DFT results

We ran r2SCAN+rVV10 on Tl$_3$Np$_3$PuSe$_8$ (R-3m) and found that its unit cell volume (hexagonal axes) is 1408 Å³ and its number of atoms in the cell is 45. We ran DFT-HSE06 on LiGe2P3 (Cmc21) and found that its unit cell volume is 490.1 Å³ and its number of formula units Z is 4.